Simulation summary

Crystal, Space group, Theory, Remark, Result
Sr8CaP6, R-3, HSE06 with spin–orbit coupling, -, intrinsic Saa(600 K) -640 uV/K; intrinsic Saa(900 K) -461 uV/K; Seebeck tensor component Scc at 600 K without doping 398 uV/K; Seebeck tensor component Scc at 900 K without doping 247 uV/K
In4AsP3, Amm2, HSE06 with spin–orbit coupling, -, "thermopower S (undoped, T = 600 K) -638 uV/K; thermopower S (undoped, T = 900 K) -403 uV/K"
B-vanadium pentoxide, -, r²SCAN with spin–orbit coupling, -, "intrinsic Seebeck coefficient along the direction of highest electrical conductivity at 900 K -650 uV/K; thermoelectric power of the undoped crystal along its second-best conducting axis at 900 K 124 uV/K; thermopower S at 900 K (undoped, direction of third-highest electrical conductivity) 318 uV/K"
Tl2CdSnTe4, I-42m, HSE06 with spin–orbit coupling, -, intrinsic Saa(600 K) -46 uV/K; intrinsic Saa(900 K) -46 uV/K; Seebeck tensor component Scc at 600 K without doping -528 uV/K; Seebeck tensor component Scc at 900 K without doping -348 uV/K
NaTlO2, R-3m, r²SCAN with spin–orbit coupling, "The undoped crystal's own electrons and holes change the coefficient by 10 μV/K or more up to 10¹⁹ per cm³ at 900 K, and the second set's often at heavier doping and lower temperature too. Those values hang on the gap, and on giving electrons and holes the same relaxation time. r2SCAN usually makes a gap too narrow. HSE06 gives these bands a gap of 1.80 eV", intrinsic Saa(600 K) -656 uV/K; intrinsic Saa(900 K) -432 uV/K; Seebeck tensor component Scc at 600 K without doping -818 uV/K; Seebeck tensor component Scc at 900 K without doping -531 uV/K
InSe, I4/mmm, r²SCAN with spin–orbit coupling, "The undoped crystal's own electrons and holes change the coefficient by 10 μV/K or more up to 10²⁰ per cm³ at 300 K, up to 10²⁰ at 600 K and up to 10²⁰ at 900 K, and the second set's often at heavier doping and lower temperature too. Those values, of which some even have their sign reversed, hang on the overlap, and on giving electrons and holes the same relaxation time. r2SCAN can close a real gap. HSE06 gives these bands a gap of 0.13 eV", intrinsic Saa(300 K) 87 uV/K; intrinsic Saa(600 K) 96 uV/K; intrinsic Saa(900 K) 88 uV/K; Seebeck tensor component Scc at 300 K without doping -107 uV/K; Seebeck tensor component Scc at 600 K without doping -132 uV/K; Seebeck tensor component Scc at 900 K without doping -136 uV/K
CaB2C2, I4/mcm, HSE06 with spin–orbit coupling, -, intrinsic Saa(600 K) 155 uV/K; intrinsic Saa(900 K) 92 uV/K; Seebeck tensor component Scc at 600 K without doping -226 uV/K; Seebeck tensor component Scc at 900 K without doping -150 uV/K
Ag2Sc2HfS6, P-31m, r²SCAN with spin–orbit coupling, "The undoped crystal's own electrons and holes change the coefficient by 10 μV/K or more up to 10¹⁸ per cm³ at 900 K, and the second set's often at heavier doping and lower temperature too. Those values hang on the gap, and on giving electrons and holes the same relaxation time. r2SCAN usually makes a gap too narrow. HSE06 gives these bands a gap of 1.82 eV", intrinsic Saa(600 K) -163 uV/K; intrinsic Saa(900 K) -100 uV/K; Seebeck tensor component Scc at 600 K without doping 579 uV/K; Seebeck tensor component Scc at 900 K without doping 463 uV/K
thulium antimonide, Fm-3m, r²SCAN with spin–orbit coupling, "The undoped crystal's own electrons and holes change the coefficient by 10 μV/K or more up to 10²¹ per cm³ at 300 K, up to 10²¹ at 600 K and up to 10²¹ at 900 K, and the second set's often at heavier doping and lower temperature too. Those values, of which some even have their sign reversed, hang on the overlap, and on giving electrons and holes the same relaxation time. r2SCAN can close a real gap. In the DFT code and without spin-orbit coupling, HSE06 gives these bands no gap", "thermopower S (undoped, T = 300 K) -7 uV/K; thermopower S (undoped, T = 600 K) -13 uV/K; thermopower S (undoped, T = 900 K) -18 uV/K"
tritin tetroxide, Pbam, r²SCAN with spin–orbit coupling, "The undoped crystal's own electrons and holes change the coefficient by 10 μV/K or more up to 10¹⁸ per cm³ at 900 K, and the second set's often at heavier doping and lower temperature too. Those values hang on the gap, and on giving electrons and holes the same relaxation time. r2SCAN usually makes a gap too narrow. HSE06 gives these bands a gap of 1.77 eV", "thermopower S (undoped, b direction, 900 K) -183 uV/K; Seebeck tensor component Scc at 600 K without doping -480 uV/K; Seebeck tensor component Scc at 900 K without doping -389 uV/K"
wurtzite CdO, P63mc, HSE06 with spin–orbit coupling, -, "thermopower S (undoped, T = 600 K) -741 uV/K; thermopower S (undoped, T = 900 K) -488 uV/K"
Ca3SnF2, Cmcm, r²SCAN with spin–orbit coupling, "The undoped crystal's own electrons and holes change the coefficient by 10 μV/K or more up to 10¹⁸ per cm³ at 900 K, and the second set's often at heavier doping and lower temperature too. Those values hang on the gap, and on giving electrons and holes the same relaxation time. r2SCAN usually makes a gap too narrow. HSE06 gives these bands a gap of 1.39 eV", "intrinsic Saa(900 K) -138 uV/K; thermopower S (undoped, b direction, 900 K) -386 uV/K; Seebeck tensor component Scc at 600 K without doping -941 uV/K; Seebeck tensor component Scc at 900 K without doping -597 uV/K"
RuSbP, Pmn21, r²SCAN with spin–orbit coupling, "The undoped crystal's own electrons and holes change the coefficient by 10 μV/K or more up to 10¹⁸ per cm³ at 300 K, up to 10²⁰ at 600 K and up to 10²⁰ at 900 K, and the second set's often at heavier doping and lower temperature too. Those values hang on the gap, and on giving electrons and holes the same relaxation time. r2SCAN usually makes a gap too narrow. HSE06 gives these bands a gap of 0.61 eV", "intrinsic Saa(300 K) -108 uV/K; intrinsic Saa(600 K) -93 uV/K; intrinsic Saa(900 K) -76 uV/K; thermopower S (undoped, b direction, 300 K) -167 uV/K; thermopower S (undoped, b direction, 600 K) -91 uV/K; thermopower S (undoped, b direction, 900 K) -52 uV/K"
GeAs4Se8, F-43m, r²SCAN with spin–orbit coupling, "The undoped crystal's own electrons and holes change the coefficient by 10 μV/K or more up to 10¹⁸ per cm³ at 600 K and up to 10¹⁹ at 900 K, and the second set's often at heavier doping and lower temperature too. Those values, of which some even have their sign reversed, hang on the gap, and on giving electrons and holes the same relaxation time. r2SCAN usually makes a gap too narrow. HSE06 gives these bands a gap of 0.85 eV", "thermopower S (undoped, T = 300 K) -454 uV/K; thermopower S (undoped, T = 600 K) -233 uV/K; thermopower S (undoped, T = 900 K) -166 uV/K"
Ca3SiO, Imma, HSE06 with spin–orbit coupling, -, "intrinsic Saa(300 K) -150 uV/K; intrinsic Saa(600 K) -2 uV/K; intrinsic Saa(900 K) 31 uV/K; thermopower S (undoped, b direction, 300 K) 83 uV/K; thermopower S (undoped, b direction, 600 K) 93 uV/K; thermopower S (undoped, b direction, 900 K) 87 uV/K"
HgGa4As4Se, R3m, HSE06 with spin–orbit coupling, -, "thermopower S (undoped, T = 600 K) -614 uV/K; thermopower S (undoped, T = 900 K) -426 uV/K"
CuAl3As2Se2, P-4m2, r²SCAN with spin–orbit coupling, "The undoped crystal's own electrons and holes change the coefficient by 10 μV/K or more up to 10¹⁸ per cm³ at 900 K, and the second set's often at heavier doping and lower temperature too. Those values hang on the gap, and on giving electrons and holes the same relaxation time. r2SCAN usually makes a gap too narrow. HSE06 gives these bands a gap of 1.97 eV", intrinsic Saa(900 K) -448 uV/K; Seebeck tensor component Scc at 900 K without doping -734 uV/K
LaMgSn2, I-42m, HSE06 with spin–orbit coupling, -, intrinsic Saa(300 K) -1 uV/K; intrinsic Saa(600 K) 6 uV/K; intrinsic Saa(900 K) 16 uV/K; Seebeck tensor component Scc at 300 K without doping -3 uV/K; Seebeck tensor component Scc at 600 K without doping -5 uV/K; Seebeck tensor component Scc at 900 K without doping -2 uV/K
BaPtSi, P213, r²SCAN with spin–orbit coupling, "The undoped crystal's own electrons and holes change the coefficient by 10 μV/K or more up to 10²¹ per cm³ at 300 K, up to 10²¹ at 600 K and up to 10²¹ at 900 K, and the second set's often at heavier doping and lower temperature too. Those values hang on the overlap, and on giving electrons and holes the same relaxation time. HSE06 gives these bands no gap", "thermopower S (undoped, T = 300 K) 5 uV/K; thermopower S (undoped, T = 600 K) 10 uV/K; thermopower S (undoped, T = 900 K) 14 uV/K"
ZrCuSiP, P4/nmm, HSE06 with spin–orbit coupling, -, intrinsic Saa(900 K) -16 uV/K; Seebeck tensor component Scc at 600 K without doping -3 uV/K; Seebeck tensor component Scc at 900 K without doping -5 uV/K
BiMgTeO6, P-31c, HSE06 with spin–orbit coupling, -, intrinsic Saa(300 K) -2 uV/K; intrinsic Saa(600 K) 2 uV/K; intrinsic Saa(900 K) 8 uV/K; Seebeck tensor component Scc at 300 K without doping 14 uV/K; Seebeck tensor component Scc at 600 K without doping 10 uV/K; Seebeck tensor component Scc at 900 K without doping 11 uV/K
PrPt3B, P4mm, HSE, -, intrinsic Saa(300 K) 1 uV/K; intrinsic Saa(600 K) 2 uV/K; intrinsic Saa(900 K) 4 uV/K; Seebeck tensor component Scc at 300 K without doping -1 uV/K; Seebeck tensor component Scc at 600 K without doping -3 uV/K; Seebeck tensor component Scc at 900 K without doping -5 uV/K
HfTi2Ni2Pd2As4, Pm, r²SCAN with spin–orbit coupling, "The undoped crystal's own electrons and holes change the coefficient by 10 μV/K or more up to 10²⁰ per cm³ at 300 K, up to 10²¹ at 600 K and up to 10²¹ at 900 K, and the second set's often at heavier doping and lower temperature too. Those values, of which some even have their sign reversed, hang on the overlap, and on giving electrons and holes the same relaxation time. r2SCAN can close a real gap. HSE06 gives these bands no gap", intrinsic Seebeck coefficient along the direction of highest electrical conductivity at 300 K 17 uV/K; intrinsic Seebeck coefficient along the direction of highest electrical conductivity at 600 K 51 uV/K; intrinsic Seebeck coefficient along the direction of highest electrical conductivity at 900 K 56 uV/K; thermoelectric power of the undoped crystal along its second-best conducting axis at 300 K -45 uV/K; thermoelectric power of the undoped crystal along its second-best conducting axis at 600 K -48 uV/K; thermoelectric power of the undoped crystal along its second-best conducting axis at 900 K -36 uV/K
Sc2Te3, Fddd, r²SCAN with spin–orbit coupling, "The undoped crystal's own electrons and holes change the coefficient by 10 μV/K or more up to 10¹⁹ per cm³ at 300 K, up to 10²⁰ at 600 K and up to 10²⁰ at 900 K, and the second set's often at heavier doping and lower temperature too. Those values, of which some even have their sign reversed, hang on the overlap, and on giving electrons and holes the same relaxation time. r2SCAN can close a real gap. HSE06 gives these bands a gap of 0.26 eV", "intrinsic Saa(300 K) -25 uV/K; intrinsic Saa(600 K) -26 uV/K; intrinsic Saa(900 K) -24 uV/K; thermopower S (undoped, b direction, 300 K) -13 uV/K; thermopower S (undoped, b direction, 600 K) -13 uV/K; thermopower S (undoped, b direction, 900 K) -11 uV/K"